(101) La3U2O10 surface (C2/m, No. 12)
functional: r2SCAN
remark: may be polar
γ_surf: 1.0 J/m^2

SrPtSn2 (Cmcm)
functional: r2SCAN
Sr 4d contribution to N(E_F) in states per eV per Sr atom: 0.36
Pt 5d contribution to N(E_F) in states per eV per Pt atom: 0.25
Sn 5s contribution to N(E_F) in states per eV per Sn atom: 0.049
Sn 5p contribution to N(E_F) in states per eV per Sn atom: 0.38

K2CdPbO4 (P2/m), neutral Pb-on-Cd antisite, 32-atom cell
functional: B3LYP
remark: doubtful
calculated largest gap near E_F: 1.580 eV

AlSnSbO6 (P-31c, No. 163), Sb vacancy
functional: HSE06
remark: further charges may be stable
charge-state transition level (0/-1) referenced to the VBM: 2.21 eV
charge-state transition level (0/-1) under the CBM: 1.35 eV
charge-state transition level (-1/-2) referenced to the VBM: 2.83 eV
charge-state transition level (-1/-2) under the CBM: 0.73 eV

BaCaMg4P4 (Cmme, No. 67)
functional: PET-MAD-S 1.6 (machine-learned potential)
lowest optical phonon frequency at Γ (imaginary shown as negative): -64.08 cm-1

CaTa2O6 (Pmc2_1, No. 26)
functional: r2SCAN
shear modulus μ: 81 GPa
Young's modulus (Y): 202 GPa

SrP2 (P2_1/c, No. 14), electrons
functional: r2SCAN with spin–orbit coupling
remark: The undoped crystal's own electrons and holes change the coefficient by 10 μV/K or more up to 10¹⁸ per cm³ at 900 K, and the second set's often at heavier doping and lower temperature too. Those values hang on the gap, and on giving electrons and holes the same relaxation time. r2SCAN usually makes a gap too narrow. HSE06 gives these bands a gap of 1.44 eV
peak thermoelectric power factor per relaxation time at room temperature: 5.6 ×10¹⁰ W/(m K² s)
peak thermoelectric power factor per relaxation time at 600 K: 17 ×10¹⁰ W/(m K² s)
peak thermoelectric power factor per relaxation time at 900 K: 28 ×10¹⁰ W/(m K² s)

TiGeAs (P4/nmm, No. 129)
functional: rSCAN
mean atomic volume: 17 Å³/atom